r²SCAN+rVV10 predicts that Cs2LiNbO4 in Cmc21 has a total magnetic moment per formula unit of 0.00 μB. HSE06 predicts that F8 In1 Li2 Ni1 in Cmmm, No. 65 (remark: another spin order may be lower) has a total magnetic moment per formula unit of 1.00 μB.